Simulation summary

With PBE, we obtain for LiRu2Si (space group Fm-3m, No. 225) a unit cell volume of 195.4 Å³, a number of atoms in the cell of 16 and a volume per atom of 12.21 Å³. Calculations on In2GaSe2S (space group P3m1, No. 156) with rev-vdW-DF2 yield a cell volume V of 324.6 Å³ and a number of atoms in the cell of 12. With TM, we obtain for TaPt6Ge (space group P4/mmm) a conventional cell volume (Z = 1) of 121.9 Å³. Calculations on ScHfNiIr5 (space group P4/mmm, No. 123) with r2SCAN yield a volume of the conventional unit cell (8 atoms) of 118.3 Å³. With LDA, we obtain for Sc4CSe3 (space group Cmmm, No. 65) a unit cell volume of 279.9 Å³ and a number of atoms in the cell of 16. Calculations on GaAl2Se3Br2 (space group P-3m1, No. 164) with r2SCAN+D4 yield a volume of the conventional unit cell (16 atoms) of 432.5 Å³. With MACE-MPA-0 (machine-learned potential), we obtain for Sr6Al4As5P3 (space group P1) a volume of the conventional unit cell of 474.9 Å³ and a number of formula units Z of 1. With r2SCAN, we obtain for Ni8VS8 (space group Fm-3m, No. 225) a cell volume (Z = 4) of 992.1 Å³ and a volume per atom of 14.59 Å³.